Calculated properties

| Formula | Symmetry | System | experiment | Method | Remark | Result |
|---|---|---|---|---|---|---|
| tetragonal TiSb₂(110)/triclinic HfZrO₄(110) [baddeleyite (110)] stack | - | - | - | r2SCAN+rVV10 | - | shortest nearest-neighbour distance across the interface 1.86 angstrom; interface dipole 2.03 eV |
| Al3 Pd1 Rh2 Zr3 | No. 189 | - | - | r²SCAN | - | theoretical density 7.101 g/cm3; average nearest-neighbour interatomic distance 2.660 angstrom; a 7.139 angstrom; c-axis lattice parameter 3.533 angstrom; avg. NN distance at the Rh site (9 neighbors) 2.756 angstrom |
| Au1 Bi1 C2 Ti4 | No. 187 | - | - | r²SCAN | - | real dielectric function ε1(633 nm) -4.3; imaginary part of the dielectric constant at a wavelength of 633 nm 19 |
| V₂O₅ (vanadium pentoxide) | No. 129 | - | V2O5 (Pmmn): density = 3.36 g/cm³ (293 K), cohesive energy = 5.56 eV per atom | r2SCAN+rVV10 | - | theoretical density 3.44 g/cm3; cohesive energy Ec 5.95 eV atom⁻¹ |
| Pt1 Si1 Ti1 | No. 11 | - | - | r²SCAN | - | number of 3d electrons per titanium atom in filled states 2.9; titanium 3d band centre (filled states only, Fermi level at zero) -2.16 eV; number of 5d electrons per platinum atom in filled states 8.9; platinum 5d band centre (filled states only, Fermi level at zero) -4.82 eV; number of 3p electrons per silicon atom in filled states 3.1; silicon 3p band centre (filled states only, Fermi level at zero) -4.33 eV |
| Mn1 Sb1 Te4 | No. 12 | - | - | r2SCAN+rVV10 | - | product of resistivity and electron mean free path along the least favourable axis 23.2 ×10⁻¹⁶ Ω m²; transport spin polarization 33 % |
| Li₂HfO₃ (lithium hafnate) | No. 15 | point defect Cl(O), Wyckoff position 8f (0.23, 0.42, 0.51), at the chemical potential limit most favorable to the defect | - | r2SCAN with HSE06 band edges | - | ΔHf (EF = E_VBM + Eg/2) 0.29 eV |
| Au1 Sb1 Sn4 | No. 63 | - | - | r²SCAN | - | spectral extent of optical hyperbolicity 0.00 eV; average interband ε₂ between 800 and 2500 nm 81 |
| C4 Ta1 Ti4 | No. 87 | - | - | r²SCAN | - | reflectivity (450 nm) 43 %; reflectivity (550 nm) 50 %; reflectivity (633 nm) 54 %; reflectivity (650 nm) 54 % |
| Al2 Ga3 In1 N6 | No. 21 | -3% equibiaxial strain in (001) | - | r²SCAN | - | a 4.402 angstrom; unit-cell parameter b 13.20 angstrom; c-axis lattice parameter 4.680 angstrom; theoretical density 5.642 g/cm3; average nearest-neighbour interatomic distance 1.916 angstrom; shortest N nearest-neighbour distance 1.881 angstrom |
| Na2CuMgF6 | P21/c | - | - | r2SCAN+U | - | formation energy relative to the convex hull 12 meV atom⁻¹; theoretical density 3.65 g/cm3 |
| La1 Mn1 O6 Sn1 Sr1 | No. 1 | - | - | r2SCAN+U | - | effective valence band density of states (300 K) 1.8e+19 per cm³; energy offset ΔE to the next same-spin valence band 0.40 eV; absolute VBM↑–VBM↓ separation 1.45 eV |
| brannerite-type MgV2O6 | C2/m | at 300 K | - | r2SCAN+rVV10 | - | median phonon mean free path for heat conduction 11 nm; median speed of heat-carrying phonons 3.3 km/s; median lifetime of the phonons responsible for heat conduction 3.2 ps |
| alpha-alumina | No. 167 | (Mg(Al) + Cuᵢ) complex | - | r²SCAN | the host may rearrange around Mg_Al–Cu_i(-2); Mg_Al–Cu_i can rearrange into a lower defect | metastable (2-/1-) level relative to the valence band maximum 6.31 eV |
| Ba1 Ge1 Mg1 | No. 198 | neutral point defect Mgᵢ, 24-atom cell, μi = μi(pure element) | - | GGA-PBEsol | - | formation energy 1.81 eV |
| Ag1 Ba6 In1 | No. 139 | - | - | r²SCAN | metallic, and in good metals electrons carry most of the heat | B/G ratio 1.56; longitudinal speed of sound 2.41 km/s; shear wave velocity 1.42 km/s; average sound speed v_avg 1.57 km/s; ΘD 125 K; minimal lattice thermal conductivity (k_min) 0.21 W/mK |
| Cu5 Zn3 | No. 123 | - | - | r²SCAN | - | volume 12.2 A^3/atom |
| Hg1 In4 P4 S1 | No. 160 | - | - | r2SCAN+rVV10 | - | bandgap pressure coefficient αP 54.7 meV/GPa; calculated hydrostatic deformation potential of the gap (dE_g/dlnV) -3.76 eV; calculated dE_g^dir/d ln V -3.76 eV; bulk modulus B 68.7 GPa |
| Cu2 Ga1 La1 O7 Sr2 | No. 46 | - | - | r²SCAN | - | largest phonon frequency in the Brillouin zone 711 cm⁻¹; highest longitudinal-optic mode frequency at the Brillouin zone centre 706 cm⁻¹; ⟨ωph⟩ 285 cm⁻¹; Debye temperature from the first moment of the phonon density of states 547 K; max. phononic bandgap width 20 cm⁻¹; zero-point vibrational energy 53.0 meV atom⁻¹ |
| Pd5 Sb1 Y1 | No. 123 | - | - | HSE | - | calculated Eg^SOC 0.00 eV |
| Ir1 Ta4 W3 | No. 47 | point defect Hf(Ta) (next to 8 W), doped with 6.25% hafnium | - | TM | - | average DOS within approximately ±0.4 eV of the Fermi level 0.549 states/eV per atom |
| Mo1 S2 Sn1 Te2 | No. 187 | - | - | BEEF-vdW | - | minimum optical phonon frequency ω_min at the Γ point (imaginary modes negative) -82.42 cm⁻¹ |
| Ge1 Se3 Ti1 | No. 2 | - | - | r2SCAN+rVV10 | - | modulus of rigidity (G) 21.4 GPa; E 53.6 GPa; Poisson's ratio ν 0.25; theoretical density 5.15 g/cm3; bulk modulus B 29.8 GPa; universal elastic anisotropy index 3.3 |
| RbMnI3 | P-1 | - | - | r2SCAN+U+rVV10 | - | mean combined spin moment of each Mn atom and the polarization it induces 5 μB |
| Im-3m Cr(111) on I222 Ag2BaSnSe4(010) | - | - | - | r2SCAN+rVV10 | this method failed a lab check: work of separation | separation work 2.18 J/m² |
| Co4 Ir5 Ni1 | No. 13 | - | - | r²SCAN | - | largest local moment 2.03 μB; spontaneous magnetization 0.79 T; spin polarization ratio at the Fermi energy (absolute value) 8 %; ferromagnetic stabilization energy relative to the lowest competing magnetic order 5 meV per magnetic atom |
| C11H4Cl2F3N5O3S4 | P-1 | - | - | r2SCAN+rVV10 | - | E_f -0.33 eV atom⁻¹ |
| Mg1 O5 Si1 V1 | No. 9 | - | - | r2SCAN+U | - | Curie temperature 5.4 K; mean-field ordering temperature 11 K; paramagnetic Curie temperature θp 11 K; magnon energy bandwidth 10 meV; spin wave stiffness D 9.0 meV Å²; exchange stiffness 0.04 pJ/m |
| Li2 Mg2 O12 S3 | No. 60 | point defect Cl(O), Wyckoff 8d, x = 0.06, y = 0.45, z = 0.64 | - | r2SCAN with HSE06 band edges | - | number of unpaired electrons in the +1 charge state 0.00; number of unpaired electrons in the 0 charge state 1; number of unpaired electrons in the -1 charge state 0.00 |
| Ir1 Ni5 Ti2 | No. 55 | - | - | r²SCAN | - | electronic density of states N(EF) with SO coupling 0.55 per eV per atom; cohesive energy with SOC 5.33 eV atom⁻¹ |
| A15 Nb₃Au(110)/orthorhombic Ca₂Ga₂O₅(010) stack | - | - | - | r2SCAN+rVV10 | - | shortest nearest-neighbour distance across the interface 1.94 angstrom; interface dipole -0.28 eV |
| non-crystalline Si₉₁N₉ (2.351 g/cc) | - | - | - | r2SCAN+rVV10 | a learned potential made the glass | phonon heat capacity Cv(500 K) in the harmonic approximation 0.844 J/(g K); phonon heat capacity Cv(600 K) in the harmonic approximation 0.868 J/(g K) |